{"formula": "Zr5AuSb3", "sg": "P63/mcm", "xc": "r²SCAN", "reflectivity at 450 nm [%]": 42, "reflectivity at 550 nm [%]": 48, "reflectivity at 633 nm [%]": 52, "reflectivity at 650 nm [%]": 53}
{"formula": "Sr2NiCuN", "sg": "P4/mmm", "xc": "r²SCAN", "reflectivity at 450 nm [%]": 46, "reflectivity at 550 nm [%]": 44, "reflectivity at 633 nm [%]": 46, "reflectivity at 650 nm [%]": 46}
{"formula": "LuRhSn", "sg": "P-62m", "xc": "r²SCAN", "reflectivity at 450 nm [%]": 46, "reflectivity at 550 nm [%]": 46, "reflectivity at 633 nm [%]": 41, "reflectivity at 650 nm [%]": 41}
{"formula": "Zr5Ru4Ga intermetallic", "sg": "P4/mmm", "xc": "r²SCAN", "reflectivity at 450 nm [%]": 50, "reflectivity at 550 nm [%]": 53, "reflectivity at 633 nm [%]": 56, "reflectivity at 650 nm [%]": 56}
{"formula": "barium nickel phosphide (Ba2NiP2)", "sg": "C2/m", "xc": "r2SCAN+rVV10", "reflectivity at 450 nm [%]": 31, "reflectivity at 550 nm [%]": 36, "reflectivity at 633 nm [%]": 35, "reflectivity at 650 nm [%]": 36}
{"formula": "Sc5SiO5", "sg": "C2/m", "xc": "r²SCAN", "reflectivity at 450 nm [%]": 28, "reflectivity at 550 nm [%]": 23, "reflectivity at 633 nm [%]": 22, "reflectivity at 650 nm [%]": 22}
{"formula": "calcium platinum antimonide (CaPt5Sb)", "sg": "R-3", "xc": "r²SCAN", "reflectivity at 450 nm [%]": 58, "reflectivity at 550 nm [%]": 58, "reflectivity at 633 nm [%]": 59, "reflectivity at 650 nm [%]": 59}
{"formula": "Ti4NbRh3 intermetallic", "sg": "P4/mmm", "xc": "r²SCAN", "reflectivity at 450 nm [%]": 48, "reflectivity at 550 nm [%]": 50, "reflectivity at 633 nm [%]": 52, "reflectivity at 650 nm [%]": 54}
{"formula": "ZrMnAl5", "sg": "P4/mmm", "xc": "r²SCAN", "reflectivity at 450 nm [%]": 48, "reflectivity at 550 nm [%]": 52, "reflectivity at 633 nm [%]": 57, "reflectivity at 650 nm [%]": 58}
{"formula": "lanthanum magnesium cobalt germanide (LaMgCo2Ge2)", "sg": "P4mm", "xc": "r²SCAN", "reflectivity at 450 nm [%]": 42, "reflectivity at 550 nm [%]": 44, "reflectivity at 633 nm [%]": 47, "reflectivity at 650 nm [%]": 47}
{"formula": "YbNiSi2", "sg": "Cmcm", "xc": "r²SCAN", "reflectivity at 450 nm [%]": 41, "reflectivity at 550 nm [%]": 43, "reflectivity at 633 nm [%]": 41, "reflectivity at 650 nm [%]": 43}
{"formula": "titanium zinc carbide (Ti3ZnC)", "sg": "Cmcm", "xc": "r²SCAN", "reflectivity at 450 nm [%]": 43, "reflectivity at 550 nm [%]": 44, "reflectivity at 633 nm [%]": 49, "reflectivity at 650 nm [%]": 50}
{"formula": "ordered Sr0.5Ca0.5Pd5", "sg": "Pmmm", "xc": "r²SCAN", "reflectivity at 450 nm [%]": 56, "reflectivity at 550 nm [%]": 61, "reflectivity at 633 nm [%]": 65, "reflectivity at 650 nm [%]": 65}
{"formula": "gadolinium palladium silicide (Gd2Pd6Si)", "sg": "R-3m", "xc": "r²SCAN", "reflectivity at 450 nm [%]": 51, "reflectivity at 550 nm [%]": 55, "reflectivity at 633 nm [%]": 53, "reflectivity at 650 nm [%]": 53}
{"formula": "Nb4Pd4Pt3", "sg": "C2/m", "xc": "r²SCAN", "reflectivity at 450 nm [%]": 54, "reflectivity at 550 nm [%]": 54, "reflectivity at 633 nm [%]": 57, "reflectivity at 650 nm [%]": 58}
{"formula": "ordered Ba0.5Sr0.5Sn2", "sg": "F-43m", "xc": "r²SCAN", "reflectivity at 450 nm [%]": 52, "reflectivity at 550 nm [%]": 66, "reflectivity at 633 nm [%]": 73, "reflectivity at 650 nm [%]": 74}